{"compound": "Ba₃Fe₂O₉Ru", "space_group": "P3̄m1, #164", "method": "r2SCAN+U", "field gradient Vzz (Fe) [×10²¹ V/m²]": 2.17, "field gradient's asymmetry (Fe)": 0.00, "field gradient Vzz (Ru) [×10²¹ V/m²]": -2.23, "field gradient's asymmetry (Ru)": 0.00, "quadrupole coupling size (Ru) [MHz]": 24.8, "highest NQR line (Ru) [MHz]": 7.45}